Simulation summary

Q: What does PBEsol give for Si7Ge9 in P3m1 (+1.6% uniaxial strain along [0001])?
A: The V/N is 21.7 Å³/atom.

Task: estimate the r2SCAN+rVV10 result for orthorhombic Y3CBi in Cmmm.
Answer: V/N 24.0 Å³/atom

Task: estimate the r²SCAN result for orthorhombic V6Ge5 in Ibam.
Answer: V/N 14.3 Å³/atom

Q: What does r²SCAN give for monoclinic TaNb2C3 in C2/m?
A: The V/N is 11.2 Å³/atom.

Q: What does MS-B86bl give for monoclinic CsRb2Ir3S6 in Cm (+2% isotropic strain within the (001) plane)?
A: The V/N is 22.6 Å³/atom.

Task: estimate the r2SCAN+SOC result for tetragonal Zr3Pd4Bi2As2 in I-42m.
Answer: V/N 22.2 Å³/atom

Q: What does r²SCAN give for trigonal Pt4B in P-3m1?
A: The V/N is 13.8 Å³/atom.

Q: What does BEEF-vdW give for rhombohedral TiNi4 in R-3m?
A: The V/N is 12.0 Å³/atom.